First-principles data

According to r²SCAN+rVV10 with HSE06 band edges, interstitial S in ZrSnS3 (Pnma) (in the growth that favours it most) (remark: further charges may be stable) has a formation energy with the Fermi level at midgap of 1.69 eV.
At the r²SCAN + spin-orbit coupling level, monoclinic CaPd<sub>2</sub>F<sub>6</sub> (C2/c) (remark: The undoped crystal's own electrons and holes change the coefficient by 10 μV/K or more up to 10¹⁹ per cm³ at 900 K, and the second set's often at heavier doping and lower temperature too. Those values hang on the gap, and on giving electrons and holes the same relaxation time. r2SCAN usually makes a gap too narrow. HSE06 gives these bands a gap of 2.71 eV) shows an undoped electrical conductivity over relaxation time along the best-conducting direction at 600 K of 0.0017 ×10¹⁸ per Ω m s, an undoped electrical conductivity over relaxation time along the best-conducting direction at 900 K of 0.060 ×10¹⁸ per Ω m s, a σ/τ (no doping, second principal direction, T = 600 K) of 0.0016 ×10¹⁸ per Ω m s, a σ/τ (no doping, second principal direction, T = 900 K) of 0.055 ×10¹⁸ per Ω m s, a smallest eigenvalue of the σ/τ tensor at zero doping and 600 K of 0.00016 ×10¹⁸ per Ω m s and a smallest eigenvalue of the σ/τ tensor at zero doping and 900 K of 0.0039 ×10¹⁸ per Ω m s.
At the r²SCAN+U level, CoP2O6 (C2/c) (at 300 K) shows a lattice thermal conductivity κ<sub>L</sub> in the a direction of 3.7 W/(m K), a lattice thermal conductivity along [010] of 3.5 W/(m K) and a κ<sub>L</sub> along c of 9.0 W/(m K).
At the DFT-HSE06 level, the fluorine-lithium pair (F<sub>O</sub>–Li<sub>Zn</sub>) in zinc(II) oxide (remark: Li_Zn probably holds its hole too weakly here) shows an association energy (energy cost of separating the pair) for Fermi level in the middle of the gap of 0.90 eV and an association energy (energy cost of separating the pair) for Fermi level at the conduction band minimum of 0.90 eV.
At the DFT-r2SCAN level, Ta6Ga5 (P63/mmc) shows a shear elastic modulus of 91.5 GPa, a Young modulus of 234 GPa, a Poisson ratio (ν) of 0.28, a ρ of 12.8 g/cm^3, a bulk modulus of 176 GPa and an elastic anisotropy index Aᵁ of 0.14.
At the r²SCAN+rVV10 level, orthorhombic Rb<sub>3</sub>ClF<sub>2</sub> (Immm) shows an energy above the convex hull of 37 meV/atom, a cohesive energy E<sub>c</sub> of 3.60 eV/atom and a ρ of 3.37 g/cm^3.
At the r²SCAN + spin-orbit coupling level, valence-band holes in monoclinic In<sub>2</sub>Sn<sub>3</sub>S<sub>7</sub> (P2<sub>1</sub>/m) (remark: The undoped crystal's own electrons and holes change the coefficient by 10 μV/K or more up to 10¹⁸ per cm³ at 600 K and up to 10¹⁹ at 900 K, and the second set's often at heavier doping and lower temperature too. Those values hang on the gap, and on giving electrons and holes the same relaxation time. r2SCAN usually makes a gap too narrow. HSE06 gives these bands a gap of 1.02 eV) shows an absolute Seebeck coefficient S(T = 600 K) at doping level N = 1e+18 cm⁻³ of 533 uV/K, an absolute Seebeck coefficient S(T = 600 K) at doping level N = 1e+19 cm⁻³ of 390 uV/K and an absolute Seebeck coefficient S(T = 600 K) at doping level N = 1e+20 cm⁻³ of 196 uV/K.
According to r²SCAN + spin-orbit coupling, Cs6H5F (C2/m) has a spin-orbit-induced spin splitting in the valence band of 0.00 meV, a valence-band spin-splitting coefficient α of 0.00 eV Å, a conduction-electron spin splitting of 0.00 meV and a coefficient α of the linear-in-k spin splitting in the conduction band of 0.00 eV Å.